HSE06 with spin-orbit coupling where it matters, at 300 K predicts that trigonal Al2 Mg2 S5 (space group P-3m1, no. 164) has a m*_DOS,e (HSE06) of 1.31 m0.